Simulation summary

| formula | space group | system | theory | remark | result |
|---|---|---|---|---|---|
| In (101) in contact with thortveitite-structured Y2Si2O7 (110) | - | - | r²SCAN+rVV10 | this method failed a lab check: a work of adhesion's change between two substrates | work of separation W_sep 0.53 J/m2; interfacial work of adhesion (bounded above by 2γ of the metal) 0.53 J/m2; contact angle θ 88 ° |
| I4/mmm Bi2O2Te(112) on P42/nmc ZrO2(001) | - | - | r²SCAN+rVV10 | - | work of separation W_sep 0.57 J/m2; minimum atom–atom distance between film and substrate 2.32 Å |
| Ti3Cd2 | R-3m, rhombohedral | - | PET-OMat-S (machine-learned potential) | - | frequency of the lowest Γ-point optical mode (negative values denote imaginary frequencies) 97.68 cm-1 |
| BaPb2V6O18 | C2, monoclinic | - | MS2 | doubtful: it includes the strain energy of another functional's geometry | ΔE_f -2.33 eV per atom |
| ZrSe2 | P21/m, monoclinic | - | r²SCAN | - | √⟨u²⟩ per Cartesian component for Zr at 0 K 0.039 Å; √⟨u²⟩ per Cartesian component for Se at 0 K 0.041 Å |
| AgBO2 | I-42d | - | r²SCAN shifted to the HSE06 gap | - | photon energy hν at the 1 per micron onset of direct absorption 3.47 eV; calculated absorption onset energy minus bandgap 0.58 eV; photon energy hν at the 10 per micron onset of direct absorption 5.37 eV; α_dir(589 nm) 0.00 per μm; theoretical maximum power conversion efficiency of a 0.5 μm thick solar cell from direct absorption 1.2 % |
| Tl2YbP2S7 | C2/m, monoclinic | - | r²SCAN+rVV10 | - | E_above_hull 0.0 meV/atom; atomisation energy per atom 3.77 eV per atom; mass density 4.89 g/cm3; formation energy with SOC -0.782 eV per atom |
| CaCuO2 | Cmmm, orthorhombic | - | r²SCAN | - | m_e* 1.60 mₑ |
| TiRhPt2 | P4/mmm | - | r²SCAN | - | free-carrier plasma frequency 4.59 eV; Fermi velocity v_F (rms) 4.25 ×10⁵ m/s; resistivity–mean free path product (ρλ) 10.9 ×10⁻¹⁶ Ω m²; lowest Drude plasma frequency 4.48 eV; largest principal plasma frequency 4.81 eV; resistivity × MFP along the best axis 9.76 ×10⁻¹⁶ Ω m² |
| CrSbSe4 | C2/m, monoclinic | at 600 kelvin | r²SCAN+rVV10 | - | κ-weighted median phonon group velocity for transport along the most conductive direction 2.1 km s⁻¹; median relaxation time τ of the heat carriers in the direction of maximum thermal conductivity 10 ps |
| Y4ScRh5 | P4/mmm, tetragonal | - | r²SCAN | - | g(E_F) 0.41 per eV per atom |
| Lu contact to GaAs (110) | - | - | r²SCAN with HSE06 band edges | this method failed a lab check: a barrier's change between two contacts on one III–V crystal; this method failed a lab check: a barrier's change between two nitrides or other such compounds on Si or Ge | barrier height Φ_Bn 0.51 eV; barrier height Φ_Bp 0.71 eV |
| Cu12SnVAs2S16 | I-42m, tetragonal | - | r²SCAN | - | total magnetic moment per atom 0.00 Bohr magnetons per atom |
| As2Se2S | R3m | - | r²SCAN | - | powder SHG coefficient 267 pm/V; maximum second-order NLO coefficient d for co-polarized fundamental and SH waves 386 pm/V; Miller δ 0.020 pm/V |
| Ca3GaN3 | Cmcm | at 300 K | r²SCAN | - | percentage ratio of third-order to harmonic forces under classical thermal sampling 16; four-phonon scattering as a percentage of all scattering of heat-carrying phonons 7; percentage contribution of tunneling to thermal conductivity 7 |
| Sc3HfAg4 | I4/mmm, tetragonal | ordered I4/mmm structure with 42% unlike-atom pairs | TM | doubtful: it includes the strain energy of another functional's geometry | ΔE_f -0.12 eV per atom |
| YMgIn2 | P4/mmm, tetragonal | - | r²SCAN | - | modulus of rigidity (G) 44.5 GPa; tensile modulus 107 GPa; Poisson ratio 0.20; mass density 5.94 g/cm3; K 59.0 GPa; universal anisotropic index 0.09 |
| CaAg2Au4Ga | R-3m, rhombohedral | - | r²SCAN | - | real part of the relative permittivity at 633 nm -17; ε″(633 nm) 19 |
| ZrNbSe4 | I-4m2 | -1% uniaxial strain along [001] | r²SCAN | - | DOS near E_F (about ±0.2 eV) 0.468 states/eV per atom; direction-averaged Drude plasma frequency 2.592 eV; bare in-plane plasma frequency ω_p,ab 2.926 eV; orientation-averaged ρλ product 28.08 10⁻¹⁶ Ω m²; basal-plane ρλ 22.43 10⁻¹⁶ Ω m²; ρ_0 × λ (∥ c) 56.60 10⁻¹⁶ Ω m² |
| Ni2O3 | R-3 | double counting: following, bands: r2scan, kelvin: 600, wavelength: 633 | r²SCAN+DMFT at 600 K with no U on the anions, paramagnetic, at long wavelengths | - | long-wavelength refractive index from DMFT 4.70 |
| La6TeO12 | R-3, rhombohedral | - | r²SCAN | - | high-frequency dielectric constant 4.06; ionic dielectric constant 13.2; refractive index n 2.02; Δn 0.016; normal-incidence reflectance below the band gap 0.113; clamped-ion polarisability 37.1 Å³ per formula unit |
| AgCuAl2 | I4/mmm, tetragonal | constrained to the AgCuZn2 lattice | LDA | - | DOS near E_F (about ±0.2 eV) 0.372 states/eV per atom; average Fermi velocity 8.758 10⁵ m/s |
| K4Bi2O5 | P-1, triclinic | - | r²SCAN | - | E_above_hull 3 meV/atom; atomisation energy per atom 3.52 eV per atom; mass density 4.79 g/cm3; formation energy with SOC -1.449 eV per atom |
| AgPdAs2O7 | C2, monoclinic | - | r²SCAN shifted to the HSE06 gap | - | calculated absorption onset energy minus bandgap 0.09 eV; photon energy hν at the 10 per micron onset of direct absorption 1.55 eV; α_dir(589 nm) 19 per μm; theoretical maximum power conversion efficiency of a 0.5 μm thick solar cell from direct absorption 29.9 % |